Calculated properties

Within HSE06, tetragonal Gd2Au2In (P4/mbm, no. 127) is found to have a cell volume of 242.9 Å³, a number of atoms in the cell of 10 and a volume per atom of 24.29 Å³.
Ba4PbSe5 (I4) was studied in r²SCAN+rVV10, where its cell volume equals 697.2 Å³ and its number of formula units Z equals 2.
Within optB86b-vdW, Co2GeSi (P21/m) is found to have a cell volume of 98.82 Å³ and a number of formula units Z of 2.
monoclinic HfPdGe (P21/m, no. 11) was studied in r2SCAN, where its cell volume (Z = 6) equals 301.9 Å³.
orthorhombic Ga2TeS (Ima2, no. 46) was studied in PET-OMat-S (machine-learned potential), where its cell volume (16 atoms) equals 428.8 Å³.
Within PBEsol, hexagonal HfWN2 (P-6m2, no. 187) is found to have a cell volume (Z = 1) of 42.51 Å³.
In3Al2As2Sb3 (Imm2) was studied in PBE, where its cell volume equals 621.8 Å³ and its number of formula units Z equals 2.
cubic RhCu7 (Fm-3m, no. 225) was studied in r2SCAN, where its cell volume equals 378.3 Å³ and its number of formula units Z equals 4.
Within BEEF-vdW, mixed-valence perovskite CsAuCl3 is found to have a cell volume (20 atoms) of 684.0 Å³ and a volume per atom of 34.20 Å³.
Within r2SCAN, cubic Sc4Os7Ge6 (Im-3m, no. 229) is found to have a cell volume of 537.9 Å³, a number of formula units Z of 2 and a volume per atom of 15.82 Å³.
monoclinic LaCu5Si (C2/m, no. 12) was studied in r2SCAN, where its cell volume equals 434.3 Å³ and its number of formula units Z equals 4.
cubic CsWO3 (Pm-3m, no. 221) was studied in r2SCAN, where its cell volume equals 66.35 Å³ and its number of formula units Z equals 1.
Within vdW-DF-cx, hexagonal WReTe4 (P-6m2, no. 187) is found to have a cell volume (6 atoms) of 149.7 Å³ and a volume per atom of 24.94 Å³.
tetragonal La4Ag3Zn (P4/mmm, no. 123) was studied in r2SCAN, where its cell volume equals 219.4 Å³ and its number of formula units Z equals 1.
Within r2SCAN, Lu2ThPt2 (R-3) is found to have a cell volume (hexagonal axes) of 1073 Å³ and a number of atoms in the cell of 45.
tetragonal SrCuSF (P4/nmm, no. 129) was studied in r2SCAN, where its cell volume equals 134.5 Å³ and its number of atoms in the cell equals 8.
MnHfH6 (R-3m) was studied in HISS, where its cell volume (hexagonal axes, Z = 3) equals 154.9 Å³ and its volume per atom equals 6.455 Å³.
Within r2SCAN, cubic YMgHg2 (Fm-3m, no. 225) is found to have a cell volume of 362.4 Å³ and a number of atoms in the cell of 16.
orthorhombic Mg3La3Sc3CdIn2 (Imm2, no. 44) was studied in SG4, where its cell volume (Z = 2) equals 618.2 Å³.
cubic TiCo3B (Pm-3m, no. 221) was studied in BEEF-vdW, where its cell volume (Z = 1) equals 54.42 Å³.
Within GFN1-xTB (tight binding), monoclinic Si (C2/m, no. 12) is found to have a cell volume (12 atoms) of 282.9 Å³.
Within PBE+U, tetragonal Gd2FeRh5C2 (P4/mbm, no. 127) is found to have a cell volume (20 atoms) of 285.8 Å³.
Within PBEsol+D3, Mg2HgCdTe4 (P3m1) is found to have a cell volume of 267.9 Å³, a number of formula units Z of 1 and a volume per atom of 33.49 Å³.
rhombohedral MgNi4O8 (R-3m, no. 166) was studied in r²SCAN+U, where its cell volume (hexagonal axes) equals 404.8 Å³, its number of formula units Z equals 3 and its volume per atom equals 10.38 Å³.
Within SevenNet-0 (machine-learned potential), trigonal Ni2AuInBi (P3m1, no. 156) is found to have a cell volume of 94.32 Å³ and a number of atoms in the cell of 5.
Within PBE, Ta7Fe6B8 (P6/m) is found to have a cell volume (Z = 1) of 226.6 Å³.
Within r2SCAN, cubic Hf3N4 (I-43d) is found to have a cell volume (Z = 4) of 301.8 Å³.
h-BN (P63/mmc, no. 194) was studied in GFN1-xTB (tight binding), where its cell volume equals 36.76 Å³ and its number of atoms in the cell equals 4.
Within PBEsol, monoclinic Cd2SSe (Cm, no. 8) is found to have a cell volume of 635.6 Å³, a number of formula units Z of 6 and a volume per atom of 26.49 Å³.
Within r2SCAN, tetragonal BaSrCaZn (P4mm, no. 99) is found to have a cell volume (Z = 1) of 162.3 Å³.
Within r²SCAN+U, rhombohedral Cs2Co2O5 (R32, no. 155) is found to have a cell volume (hexagonal axes) of 600.5 Å³, a number of formula units Z of 3 and a volume per atom of 22.24 Å³.
tetragonal AgZn2GaSe4 (I-42m, no. 121) was studied in r2SCAN, where its cell volume (Z = 2) equals 380.2 Å³.